Computed values

CsAuNH3 (C2/c) was studied in HSE06 + SOC, where its undoped conductivity over relaxation time (600 K) equals 0.00027 ×10¹⁸ per Ω m s and its undoped conductivity over relaxation time (900 K) equals 0.014 ×10¹⁸ per Ω m s.
NiNb2Se2S4 (C2/m) was studied in r2SCAN + SOC (remark: The undoped crystal's own electrons and holes change the coefficient by 10 μV/K or more up to 10²¹ per cm³ at 300 K, up to 10²¹ at 600 K and up to 10²¹ at 900 K, and the second set's often at heavier doping and lower temperature too. Those values, of which some even have their sign reversed, hang on the overlap, and on giving electrons and holes the same relaxation time. r2SCAN can close a real gap. HSE06 gives these bands no gap), where its undoped conductivity over relaxation time (300 K) equals 95 ×10¹⁸ per Ω m s, its undoped conductivity over relaxation time (600 K) equals 91 ×10¹⁸ per Ω m s and its undoped conductivity over relaxation time (900 K) equals 89 ×10¹⁸ per Ω m s.
AuSiAs (C2) was studied in HSE06 + SOC, where its undoped conductivity over relaxation time (600 K) equals 0.0049 ×10¹⁸ per Ω m s and its undoped conductivity over relaxation time (900 K) equals 0.14 ×10¹⁸ per Ω m s.
Within HSE06 + SOC, SnCdCu2Te3Se (Cm) is found to have a undoped conductivity over relaxation time (third, 300 K) of 4.9e-05 ×10¹⁸ per Ω m s, a undoped conductivity over relaxation time (third, 600 K) of 0.021 ×10¹⁸ per Ω m s and a undoped conductivity over relaxation time (third, 900 K) of 0.21 ×10¹⁸ per Ω m s.
molybdenum sulfide selenide (P-3m1) was studied in HSE06 + SOC, where its undoped conductivity over relaxation time (a, 900 K) equals 0.0060 ×10¹⁸ per Ω m s and its undoped conductivity over relaxation time (c, 900 K) equals 0.0020 ×10¹⁸ per Ω m s.
PtZrGe (Pnma) was studied in r2SCAN + SOC (remark: The undoped crystal's own electrons and holes change the coefficient by 10 μV/K or more up to 10²⁰ per cm³ at 300 K, up to 10²¹ at 600 K and up to 10²¹ at 900 K, and the second set's often at heavier doping and lower temperature too. Those values, of which some even have their sign reversed, hang on the overlap, and on giving electrons and holes the same relaxation time. HSE06 gives these bands no gap), where its undoped conductivity over relaxation time (300 K) equals 15 ×10¹⁸ per Ω m s, its undoped conductivity over relaxation time (600 K) equals 20 ×10¹⁸ per Ω m s and its undoped conductivity over relaxation time (900 K) equals 26 ×10¹⁸ per Ω m s.
Within HSE06 + SOC, alpha-titanium nitride bromide is found to have a undoped conductivity over relaxation time (a, 900 K) of 0.00073 ×10¹⁸ per Ω m s and a undoped conductivity over relaxation time (b, 900 K) of 0.00056 ×10¹⁸ per Ω m s.
Within r2SCAN + SOC, SnBa (Cmcm) (remark: The undoped crystal's own electrons and holes change the coefficient by 10 μV/K or more up to 10²⁰ per cm³ at 300 K, up to 10²⁰ at 600 K and up to 10²¹ at 900 K, and the second set's often at heavier doping and lower temperature too. Those values, of which some even have their sign reversed, hang on the overlap, and on giving electrons and holes the same relaxation time. r2SCAN can close a real gap. HSE06 gives these bands no gap) is found to have a undoped conductivity over relaxation time (c, 300 K) of 98 ×10¹⁸ per Ω m s, a undoped conductivity over relaxation time (c, 600 K) of 100 ×10¹⁸ per Ω m s and a undoped conductivity over relaxation time (c, 900 K) of 110 ×10¹⁸ per Ω m s.
IrBiCa2O8 (Cmmm) was studied in r2SCAN + SOC (remark: The undoped crystal's own electrons and holes change the coefficient by 10 μV/K or more up to 10¹⁹ per cm³ at 600 K and up to 10²⁰ at 900 K, and the second set's often at heavier doping and lower temperature too. Those values hang on the gap, and on giving electrons and holes the same relaxation time. r2SCAN usually makes a gap too narrow. HSE06 gives these bands a gap of 1.25 eV), where its undoped conductivity over relaxation time (a, 300 K) equals 0.0013 ×10¹⁸ per Ω m s, its undoped conductivity over relaxation time (a, 600 K) equals 0.28 ×10¹⁸ per Ω m s, its undoped conductivity over relaxation time (a, 900 K) equals 1.7 ×10¹⁸ per Ω m s, its undoped conductivity over relaxation time (b, 300 K) equals 0.00053 ×10¹⁸ per Ω m s, its undoped conductivity over relaxation time (b, 600 K) equals 0.069 ×10¹⁸ per Ω m s and its undoped conductivity over relaxation time (b, 900 K) equals 0.36 ×10¹⁸ per Ω m s.
Within r2SCAN + SOC, RuAsP (Pmn21) (remark: The undoped crystal's own electrons and holes change the coefficient by 10 μV/K or more up to 10¹⁸ per cm³ at 600 K and up to 10¹⁹ at 900 K, and the second set's often at heavier doping and lower temperature too. Those values hang on the gap, and on giving electrons and holes the same relaxation time. r2SCAN usually makes a gap too narrow. HSE06 gives these bands a gap of 0.98 eV) is found to have a undoped conductivity over relaxation time (300 K) of 3.3e-05 ×10¹⁸ per Ω m s, a undoped conductivity over relaxation time (600 K) of 0.032 ×10¹⁸ per Ω m s and a undoped conductivity over relaxation time (900 K) of 0.44 ×10¹⁸ per Ω m s.
InCuSiTe4 (I-4) was studied in HSE06 + SOC, where its undoped conductivity over relaxation time (900 K) equals 0.00061 ×10¹⁸ per Ω m s.
Bi2Sr4O (I4mm) was studied in HSE06 + SOC, where its undoped conductivity over relaxation time (600 K) equals 0.00054 ×10¹⁸ per Ω m s and its undoped conductivity over relaxation time (900 K) equals 0.018 ×10¹⁸ per Ω m s.
β-lead(IV) oxide (P42/mnm) was studied in HSE06 + SOC, where its undoped conductivity over relaxation time (300 K) equals 0.76 ×10¹⁸ per Ω m s, its undoped conductivity over relaxation time (600 K) equals 3.2 ×10¹⁸ per Ω m s and its undoped conductivity over relaxation time (900 K) equals 6.5 ×10¹⁸ per Ω m s.
FeMnTaGe (F-43m) was studied in r2SCAN + SOC (remark: The undoped crystal's own electrons and holes change the coefficient by 10 μV/K or more up to 10¹⁸ per cm³ at 600 K and up to 10¹⁹ at 900 K, and the second set's often at heavier doping and lower temperature too. Those values hang on the gap, and on giving electrons and holes the same relaxation time. HSE06 gives these bands a gap of 1.21 eV), where its undoped conductivity over relaxation time (300 K) equals 7.1e-05 ×10¹⁸ per Ω m s, its undoped conductivity over relaxation time (600 K) equals 0.043 ×10¹⁸ per Ω m s and its undoped conductivity over relaxation time (900 K) equals 0.56 ×10¹⁸ per Ω m s.
Au2P3 (C2/m) was studied in HSE06 + SOC, where its undoped conductivity over relaxation time (300 K) equals 3.3 ×10¹⁸ per Ω m s, its undoped conductivity over relaxation time (600 K) equals 5.2 ×10¹⁸ per Ω m s and its undoped conductivity over relaxation time (900 K) equals 7.7 ×10¹⁸ per Ω m s.
As2Te2Se (R-3m) was studied in r2SCAN + SOC (remark: The undoped crystal's own electrons and holes change the coefficient by 10 μV/K or more up to 10¹⁸ per cm³ at 600 K and up to 10¹⁹ at 900 K, and the second set's often at heavier doping and lower temperature too. Those values, of which some even have their sign reversed, hang on the gap, and on giving electrons and holes the same relaxation time. r2SCAN usually makes a gap too narrow. HSE06 gives these bands a gap of 0.61 eV), where its undoped conductivity over relaxation time (a, 300 K) equals 0.00058 ×10¹⁸ per Ω m s, its undoped conductivity over relaxation time (a, 900 K) equals 1.1 ×10¹⁸ per Ω m s, its undoped conductivity over relaxation time (c, 300 K) equals 0.00021 ×10¹⁸ per Ω m s, its undoped conductivity over relaxation time (c, 600 K) equals 0.046 ×10¹⁸ per Ω m s and its undoped conductivity over relaxation time (c, 900 K) equals 0.43 ×10¹⁸ per Ω m s.
Within r2SCAN + SOC, ordered Cd0.2Zn0.8Se (R3m) is found to have a undoped conductivity over relaxation time (a, 900 K) of 0.0015 ×10¹⁸ per Ω m s and a undoped conductivity over relaxation time (c, 900 K) of 0.0013 ×10¹⁸ per Ω m s.
Al2CS (P-4m2) was studied in r2SCAN + SOC (remark: The undoped crystal's own electrons and holes change the coefficient by 10 μV/K or more up to 10¹⁸ per cm³ at 900 K, and the second set's often at heavier doping and lower temperature too. Those values hang on the gap, and on giving electrons and holes the same relaxation time. r2SCAN usually makes a gap too narrow. HSE06 gives these bands a gap of 1.18 eV), where its undoped conductivity over relaxation time (600 K) equals 0.0015 ×10¹⁸ per Ω m s and its undoped conductivity over relaxation time (900 K) equals 0.045 ×10¹⁸ per Ω m s.
Mg2Ba2As3 (C2/m) was studied in r2SCAN + SOC (remark: The undoped crystal's own electrons and holes change the coefficient by 10 μV/K or more up to 10¹⁸ per cm³ at 600 K and up to 10¹⁹ at 900 K, and the second set's often at heavier doping and lower temperature too. Those values hang on the gap, and on giving electrons and holes the same relaxation time. r2SCAN usually makes a gap too narrow), where its undoped conductivity over relaxation time (300 K) equals 3.6e-05 ×10¹⁸ per Ω m s, its undoped conductivity over relaxation time (600 K) equals 0.026 ×10¹⁸ per Ω m s and its undoped conductivity over relaxation time (900 K) equals 0.26 ×10¹⁸ per Ω m s.
Within r2SCAN + SOC, Nb3PbS6 (P63/mcm) (remark: The undoped crystal's own electrons and holes change the coefficient by 10 μV/K or more up to 10²¹ per cm³ at 300 K, up to 10²¹ at 600 K and up to 10²¹ at 900 K, and the second set's often at heavier doping and lower temperature too. Those values hang on the overlap, and on giving electrons and holes the same relaxation time. r2SCAN can close a real gap. HSE06 gives these bands no gap) is found to have a undoped conductivity over relaxation time (300 K) of 93 ×10¹⁸ per Ω m s, a undoped conductivity over relaxation time (600 K) of 90 ×10¹⁸ per Ω m s and a undoped conductivity over relaxation time (900 K) of 87 ×10¹⁸ per Ω m s.
Within HSE06 + SOC, AlCo2Ta2Sb (I-42d) is found to have a undoped conductivity over relaxation time (600 K) of 2.4e-05 ×10¹⁸ per Ω m s and a undoped conductivity over relaxation time (900 K) of 0.0035 ×10¹⁸ per Ω m s.
AgAuS (P21/m) was studied in r2SCAN + SOC (remark: The undoped crystal's own electrons and holes change the coefficient by 10 μV/K or more up to 10¹⁸ per cm³ at 600 K and up to 10¹⁹ at 900 K, and the second set's often at heavier doping and lower temperature too. Those values, of which some even have their sign reversed, hang on the gap, and on giving electrons and holes the same relaxation time. r2SCAN usually makes a gap too narrow. HSE06 gives these bands a gap of 0.75 eV), where its undoped conductivity over relaxation time (best conducting, 300 K) equals 0.0023 ×10¹⁸ per Ω m s, its undoped conductivity over relaxation time (best conducting, 600 K) equals 0.20 ×10¹⁸ per Ω m s, its undoped conductivity over relaxation time (best conducting, 900 K) equals 1.1 ×10¹⁸ per Ω m s, its undoped conductivity over relaxation time (second, 300 K) equals 0.0010 ×10¹⁸ per Ω m s, its undoped conductivity over relaxation time (second, 600 K) equals 0.12 ×10¹⁸ per Ω m s and its undoped conductivity over relaxation time (second, 900 K) equals 0.79 ×10¹⁸ per Ω m s.
Within r2SCAN + SOC, SnHgAg2Te2Se2 (Fmm2) (remark: The undoped crystal's own electrons and holes change the coefficient by 10 μV/K or more up to 10¹⁹ per cm³ at 300 K, up to 10²⁰ at 600 K and up to 10²⁰ at 900 K, and the second set's often at heavier doping and lower temperature too. Those values, of which some even have their sign reversed, hang on the overlap, and on giving electrons and holes the same relaxation time. r2SCAN can close a real gap. HSE06 gives these bands a gap of 0.12 eV) is found to have a undoped conductivity over relaxation time (300 K) of 1.1 ×10¹⁸ per Ω m s, a undoped conductivity over relaxation time (600 K) of 3.2 ×10¹⁸ per Ω m s and a undoped conductivity over relaxation time (900 K) of 6.2 ×10¹⁸ per Ω m s.
Within r2SCAN + SOC, Pt2BaP3 (P21/c) (remark: The undoped crystal's own electrons and holes change the coefficient by 10 μV/K or more up to 10¹⁸ per cm³ at 300 K, up to 10²⁰ at 600 K and up to 10²⁰ at 900 K, and the second set's often at heavier doping and lower temperature too. Those values hang on the gap, and on giving electrons and holes the same relaxation time. r2SCAN usually makes a gap too narrow. HSE06 gives these bands a gap of 0.46 eV) is found to have a undoped conductivity over relaxation time (third, 300 K) of 0.034 ×10¹⁸ per Ω m s, a undoped conductivity over relaxation time (third, 600 K) of 0.52 ×10¹⁸ per Ω m s and a undoped conductivity over relaxation time (third, 900 K) of 1.7 ×10¹⁸ per Ω m s.
Within HSE06 + SOC, MgBi2Te4 (R-3m) is found to have a undoped conductivity over relaxation time (300 K) of 0.028 ×10¹⁸ per Ω m s, a undoped conductivity over relaxation time (600 K) of 0.36 ×10¹⁸ per Ω m s and a undoped conductivity over relaxation time (900 K) of 1.1 ×10¹⁸ per Ω m s.
SbAsTe3 (C2/m) was studied in HSE06 + SOC, where its undoped conductivity over relaxation time (best conducting, 300 K) equals 0.0049 ×10¹⁸ per Ω m s, its undoped conductivity over relaxation time (best conducting, 600 K) equals 0.38 ×10¹⁸ per Ω m s, its undoped conductivity over relaxation time (best conducting, 900 K) equals 2.1 ×10¹⁸ per Ω m s, its undoped conductivity over relaxation time (second, 300 K) equals 0.0030 ×10¹⁸ per Ω m s, its undoped conductivity over relaxation time (second, 600 K) equals 0.25 ×10¹⁸ per Ω m s and its undoped conductivity over relaxation time (second, 900 K) equals 1.6 ×10¹⁸ per Ω m s.
WMg3N3 (Cmcm) was studied in r2SCAN + SOC (remark: The undoped crystal's own electrons and holes change the coefficient by 10 μV/K or more up to 10²⁰ per cm³ at 300 K, up to 10²⁰ at 600 K and up to 10²¹ at 900 K, and the second set's often at heavier doping and lower temperature too. Those values, of which some even have their sign reversed, hang on the overlap, and on giving electrons and holes the same relaxation time. r2SCAN can close a real gap), where its undoped conductivity over relaxation time (a, 300 K) equals 4.8 ×10¹⁸ per Ω m s, its undoped conductivity over relaxation time (a, 600 K) equals 4.7 ×10¹⁸ per Ω m s, its undoped conductivity over relaxation time (a, 900 K) equals 4.5 ×10¹⁸ per Ω m s, its undoped conductivity over relaxation time (b, 300 K) equals 5.8 ×10¹⁸ per Ω m s, its undoped conductivity over relaxation time (b, 600 K) equals 5.5 ×10¹⁸ per Ω m s and its undoped conductivity over relaxation time (b, 900 K) equals 5.4 ×10¹⁸ per Ω m s.
wurtzite ZnO (P63mc) was studied in r2SCAN + SOC (remark: The undoped crystal's own electrons and holes change the coefficient by 10 μV/K or more up to 10¹⁸ per cm³ at 900 K, and the second set's often at heavier doping and lower temperature too. Those values hang on the gap, and on giving electrons and holes the same relaxation time. r2SCAN usually makes a gap too narrow. HSE06 gives these bands a gap of 2.52 eV), where its undoped conductivity over relaxation time (900 K) equals 0.0046 ×10¹⁸ per Ω m s.
Within r2SCAN + SOC, ScCuSrTe2S (Cmcm) (remark: The undoped crystal's own electrons and holes change the coefficient by 10 μV/K or more up to 10¹⁸ per cm³ at 600 K and up to 10¹⁹ at 900 K, and the second set's often at heavier doping and lower temperature too. Those values hang on the gap, and on giving electrons and holes the same relaxation time. r2SCAN usually makes a gap too narrow. HSE06 gives these bands a gap of 0.90 eV) is found to have a undoped conductivity over relaxation time (c, 300 K) of 6e-05 ×10¹⁸ per Ω m s, a undoped conductivity over relaxation time (c, 600 K) of 0.014 ×10¹⁸ per Ω m s and a undoped conductivity over relaxation time (c, 900 K) of 0.11 ×10¹⁸ per Ω m s.
Within HSE06 + SOC, SrMg5Sb4 (P-3m1) is found to have a undoped conductivity over relaxation time (600 K) of 0.0076 ×10¹⁸ per Ω m s and a undoped conductivity over relaxation time (900 K) of 0.13 ×10¹⁸ per Ω m s.
Within r2SCAN + SOC, PdPbF4 (I4/mcm) (remark: The undoped crystal's own electrons and holes change the coefficient by 10 μV/K or more up to 10¹⁹ per cm³ at 900 K, and the second set's often at heavier doping and lower temperature too. Those values, of which some even have their sign reversed, hang on the gap, and on giving electrons and holes the same relaxation time. r2SCAN usually makes a gap too narrow. HSE06 gives these bands a gap of 2.87 eV; The holes are so heavy that they may hop rather than move in bands, which the calculation assumes) is found to have a undoped conductivity over relaxation time (a, 900 K) of 0.0043 ×10¹⁸ per Ω m s and a undoped conductivity over relaxation time (c, 900 K) of 0.0081 ×10¹⁸ per Ω m s.
CdHg2SeS2 (Cmc21) was studied in r2SCAN + SOC (remark: The undoped crystal's own electrons and holes change the coefficient by 10 μV/K or more up to 10¹⁹ per cm³ at 600 K and up to 10²⁰ at 900 K, and the second set's often at heavier doping and lower temperature too. Those values, of which some even have their sign reversed, hang on the gap, and on giving electrons and holes the same relaxation time. r2SCAN usually makes a gap too narrow. HSE06 gives these bands a gap of 0.79 eV), where its undoped conductivity over relaxation time (300 K) equals 0.0074 ×10¹⁸ per Ω m s, its undoped conductivity over relaxation time (600 K) equals 0.27 ×10¹⁸ per Ω m s and its undoped conductivity over relaxation time (900 K) equals 1.0 ×10¹⁸ per Ω m s.